{"formula": "Ta3Nb2Ni", "sg": "Cmmm", "case": "on the lattice of Ta3V2Ni", "xc": "SCAN+rVV10", "density of states N(E) averaged over approximately E_F ± 0.2 eV [states/eV per atom]": 0.758}